DFT results

DFT-r2SCAN run on Ca8Mg2Zn (C2/m) finished: formation energy relative to the convex hull = 42 meV/atom, cohesive energy Ec = 2.00 eV per atom, density of states at the Fermi level = 1.12 per eV per atom, bare electronic specific heat coefficient γ = 29.0 mJ/(mol K²), theoretical density = 1.86 g/cm³
DFT-r2SCAN run on Pd5 Pt4 V1 (C2/m) finished: formation energy relative to the convex hull = 17 meV/atom, cohesive energy Ec = 5.01 eV per atom, density of states at the Fermi level = 0.94 per eV per atom, bare electronic specific heat coefficient γ = 22.1 mJ/(mol K²), theoretical density = 15.22 g/cm³, DFT+SOC formation energy = -0.214 eV per atom
DFT-r2SCAN run on Al1 Ca2 Zn16 (R3m) finished: formation energy relative to the convex hull = 16 meV/atom, cohesive energy Ec = 1.86 eV per atom, density of states at the Fermi level = 0.23 per eV per atom, bare electronic specific heat coefficient γ = 10.3 mJ/(mol K²), theoretical density = 6.35 g/cm³
PBEsol+DMFT run on Al1 As2 Ga1 Ni10 (I4/mmm) finished: γel = 6.57 mJ/(mol K²)
DFT-r2SCAN run on La7 Zn3 (C2/m) finished: formation energy relative to the convex hull = 29 meV/atom, cohesive energy Ec = 3.38 eV per atom, density of states at the Fermi level = 0.97 per eV per atom, bare electronic specific heat coefficient γ = 22.9 mJ/(mol K²), theoretical density = 6.39 g/cm³
PBEsol+DMFT run on Co2 Mg1 Nb1(110) (Fm-3m), 4.2-Å-thick slab finished: γel = 16.248 mJ/(mol K²)
PBEsol+DMFT run on Ag1 Pd4 (R-3m), uniaxial strain ε = +1% along [11-20] finished: γel = 21.880 mJ/(mol K²)
r²SCAN+rVV10 run on cesium tetrathioantimonate (Cs3SbS4) (Pnma) finished: S_vib at 50 K = 80.0 J/(mol K), S_vib at 100 K = 165.6 J/(mol K), S_vib at 200 K = 278.4 J/(mol K), S_vib at 298 K = 351.2 J/(mol K), S_vib at 600 K = 486.4 J/(mol K), S_vib at 1000 K = 587.2 J/(mol K)